DFT (r2SCAN) gives TaW3 in P4/mmm a density of electronic states g(E) within roughly 0.2 eV on either side of the Fermi level of 0.355 states/eV per atom, a ⟨v_F⟩ of 7.825 10⁵ m/s, an unscreened plasma energy averaged over polarisation directions of 6.938 eV, a basal-plane Drude plasma energy ħω_p of 6.965 eV, a Drude plasma frequency for light polarized along c of 6.883 eV and a directionally averaged resistivity–mean free path product of 9.963 10⁻¹⁶ Ω m².
DFT (r2SCAN) gives BaSr2TeO6 in R-3 a valence-band separation E_v1 − E_v2 of 0.12 eV.
r²SCAN+D4 gives Ge2As2Te5 in P-3m1 an interlayer slip barrier per unit area of 1.74 meV Å⁻².
RPA@r²SCAN gives MgY2SiO6 in I4/m a ΔH_f of -3.46 eV per atom.